{"compound": "Ta3V2W3", "space_group": "#71", "method": "DFT-r2SCAN", "bulk modulus (K) [GPa]": 219}
{"compound": "Sr6Ca7", "space_group": "#166", "method": "DFT-r2SCAN", "bulk modulus (K) [GPa]": 14.8}
{"compound": "HfTi4Al", "space_group": "#65", "method": "DFT-r2SCAN", "bulk modulus (K) [GPa]": 101}
{"compound": "Ag3AsO4", "space_group": "R3c", "method": "DFT-r2SCAN", "bulk modulus (K) [GPa]": 77.4}